Simulation summary

Cu1 Ni2 Sc4 Zn1 (R3̄m) | r2SCAN | wavelength of the reflectance dip: 610 nm | reflectance at the dip minimum: 32 %
C2 Ga2 Mo1 Nb3 (P3m1) | r2SCAN | wavelength of the reflectance dip: 690 nm | reflectance at the dip minimum: 47 %
Ca1 Pt2 Sc1 Zr1 (I4̄m2) | r2SCAN | wavelength of the reflectance dip: 430 nm | reflectance at the dip minimum: 32 %
In1 O8 Pd6 (Fm3̄m) | r2SCAN | wavelength of the reflectance dip: 480 nm | reflectance at the dip minimum: 29 %
Ag4 Ga2 Mg3 (C2/m) | r2SCAN | wavelength of the reflectance dip: 640 nm | reflectance at the dip minimum: 71 %
Pt3 Zn1 Zr2 (P4mm) | r2SCAN | wavelength of the reflectance dip: 700 nm | reflectance at the dip minimum: 43 %
Al4 Au1 Ca2 Zn3 (P4̄m2) | r2SCAN | wavelength of the reflectance dip: 630 nm | reflectance at the dip minimum: 52 %
B1 Fe6 Zn2 (Fm3̄m) | r2SCAN | wavelength of the reflectance dip: 440 nm | reflectance at the dip minimum: 47 %
Bi1 Pt1 Si1 (R3̄m) | r²SCAN+rVV10 | wavelength of the reflectance dip: 480 nm | reflectance at the dip minimum: 56 %
Al1 Mo2 Ru1 (Immm) | r2SCAN | wavelength of the reflectance dip: 390 nm | reflectance at the dip minimum: 55 %
ordered ZnGa₀.₅Al₄.₅ (P4/mmm) | r2SCAN | wavelength of the reflectance dip: 720 nm | reflectance at the dip minimum: 77 %
Au3 Ca2 Cu1 Ga4 (P4̄m2) | r2SCAN | wavelength of the reflectance dip: 700 nm | reflectance at the dip minimum: 62 %